| Crystal | Functional | Remark | Result |
|---|---|---|---|
| amorphous Hf80Al20 oxide | r2SCAN+rVV10 | a learned potential made the glass | harmonic cV at 500 K 0.358 kJ/(kg K); harmonic cV at 600 K 0.371 kJ/(kg K) |
| glassy SiO2-B2O3-Al2O3-BaO (molar ratio 72:17.7:4.3:6.1) | r2SCAN+rVV10 | a learned potential made the glass | harmonic cV at 100 K 0.271 kJ/(kg K); harmonic cV at 150 K 0.407 kJ/(kg K); harmonic cV at 200 K 0.523 kJ/(kg K); harmonic cV at 250 K 0.622 kJ/(kg K); harmonic cV at 300 K 0.706 kJ/(kg K); harmonic cV at 400 K 0.838 kJ/(kg K) |
| melt-quenched amorphous Fe74P21Ga5 | r2SCAN | a learned potential made the glass | harmonic cV at 500 K 0.468 kJ/(kg K); harmonic cV at 600 K 0.474 kJ/(kg K) |
| glassy Te71Ge13Sb9Se7 | r2SCAN+rVV10 | a learned potential made the glass | harmonic cV at 100 K 0.174 kJ/(kg K); harmonic cV at 150 K 0.194 kJ/(kg K); harmonic cV at 200 K 0.202 kJ/(kg K); harmonic cV at 250 K 0.206 kJ/(kg K); harmonic cV at 300 K 0.208 kJ/(kg K); harmonic cV at 400 K 0.211 kJ/(kg K) |
| glassy Te68Ge24Sb8 | r2SCAN+rVV10 | a learned potential made the glass | harmonic cV at 100 K 0.177 kJ/(kg K); harmonic cV at 150 K 0.197 kJ/(kg K); harmonic cV at 200 K 0.206 kJ/(kg K); harmonic cV at 250 K 0.210 kJ/(kg K); harmonic cV at 300 K 0.213 kJ/(kg K); harmonic cV at 400 K 0.215 kJ/(kg K) |
| glassy SiO2-La2O3-MgO (molar ratio 67.1:22:11) | r2SCAN+rVV10 | a learned potential made the glass | harmonic cV at 500 K 0.602 kJ/(kg K); harmonic cV at 600 K 0.631 kJ/(kg K) |
| glassy ZrO2-Al2O3 (molar ratio 87:13) | r2SCAN+rVV10 | a learned potential made the glass | harmonic cV at 500 K 0.595 kJ/(kg K); harmonic cV at 600 K 0.617 kJ/(kg K) |
| amorphous Si76H24 at 2.329 g/cm³ | r2SCAN+rVV10 | a learned potential made the glass | harmonic cV at 500 K 0.955 kJ/(kg K); harmonic cV at 600 K 0.994 kJ/(kg K) |